Simulation summary

Crystal  Space group  Theory  Result
half-Heusler MgNiSb  -  DFT-PBEsol  volume of the conventional unit cell (Z = 4) 217.1 Å³
Pd3Ge  Pm-3m  PET-OMat-S (machine-learned potential)  conventional cell volume (4 atoms) 60.73 Å³